Simulation summary

r²SCAN+U predicts that Ni4O5Zn (Immm, #71) has a net moment per formula unit of 0.00 μB. r²SCANh gives Ca7MgTi16O40 (Fmm2) a net moment per formula unit of 0.00 μB. r²SCAN+rVV10 gives BCuS2 (R3c, #161) a net moment per formula unit of 0.00 μB. HSE gives BaGa2Te4 (I422, #97) a net moment per formula unit of 0.00 μB. r²SCAN predicts that PtSe (P42/mmc, #131) has a net moment per formula unit of 0.00 μB. LDA gives manganese aluminum boride MAB phase a net moment per formula unit of 0.00 μB. r²SCAN+rVV10 predicts that LiI3·2H2O (P1, #1) has a net moment per formula unit of 0.00 μB. r²SCAN gives LiTlSr2O4 (I4/mmm) a net moment per formula unit of 0.00 μB. HSE predicts that Co8Ni3 (C2/m, #12) (remark: doubtful: the cells may be in different spin or electronic states, so their differences needn't come from the stated change) has a net moment per formula unit of 17.84 μB. r²SCAN predicts that As16In14MnNaZn (C2, #5) has a net moment per formula unit of 4.07 μB. GGA-PBE predicts that IMnSbSe2 (C2/m, #12) has a net moment per formula unit of 0.00 μB. r²SCAN predicts that silicon disulfide (SiS2) (Fd-3m, #227) has a net moment per formula unit of 0.00 μB.